Simulation summary

DFT-r2SCAN gives tetragonal Pd4Cu4Au (I4/mmm, No. 139) an absolute value of the nuclear quadrupole coupling constant of copper of 6.25 MHz and a frequency of the uppermost Cu NQR line of 3.21 MHz.